When CuLa3SiS7 (P63) is calculated with r2SCAN, the Frohlich constant for electrons is 1.73, the stabilisation energy of the electron polaron is 57 meV, the electron effective mass including polaronic renormalisation is 1.3 m_e, the Fröhlich electron-phonon coupling parameter for holes is 2.65 and the hole polaron binding energy is 87 meV.

We ran r2SCAN on Y3Sc2Al3O12 garnet and found that its Frohlich constant for electrons is 2.78, its stabilisation energy of the electron polaron is 210 meV, its electron effective mass including polaronic renormalisation is 1.7 m_e, its Fröhlich electron-phonon coupling parameter for holes is 4.30, its hole polaron binding energy is 333 meV and its h⁺ polaron eff. mass is 7.0 m_e.

We ran r2SCAN on pseudowollastonite (CaSiO3) (C2/c) and found that its Frohlich constant for electrons is 2.92, its stabilisation energy of the electron polaron is 174 meV, its electron effective mass including polaronic renormalisation is 0.89 m_e and its ⟨ħω_LO⟩ is 57 meV.

When Li2ZrF6 (lithium hexafluorozirconate) (P-31m) is calculated with r2SCAN, the Frohlich constant for electrons is 12.7 and the ⟨ħω_LO⟩ is 67 meV.

When BeCdTe2 (I-42d) is calculated with r2SCAN+rVV10 and r2SCAN, the Frohlich constant for electrons is 0.524, the stabilisation energy of the electron polaron is 13 meV, the electron effective mass including polaronic renormalisation is 0.37 m_e, the Fröhlich electron-phonon coupling parameter for holes is 0.561, the hole polaron binding energy is 14 meV and the ⟨ħω_LO⟩ is 25 meV.

When ordered Cd0.5Zn0.5S (Pmc21) is calculated with r2SCAN, the Frohlich constant for electrons is 0.565, the stabilisation energy of the electron polaron is 22 meV, the electron effective mass including polaronic renormalisation is 0.20 m_e, the Fröhlich electron-phonon coupling parameter for holes is 1.22, the hole polaron binding energy is 48 meV and the ⟨ħω_LO⟩ is 38 meV.

When NASICON-type RbZr2As3O12 is calculated with r2SCAN, the Frohlich constant for electrons is 11.1, the Fröhlich electron-phonon coupling parameter for holes is 6.07 and the ⟨ħω_LO⟩ is 61 meV.

We ran r2SCAN on MgZn2O3 (Imm2) and found that its Frohlich constant for electrons is 0.988, its stabilisation energy of the electron polaron is 74 meV, its electron effective mass including polaronic renormalisation is 0.32 m_e, its Fröhlich electron-phonon coupling parameter for holes is 2.61, its hole polaron binding energy is 201 meV and its h⁺ polaron eff. mass is 3.6 m_e.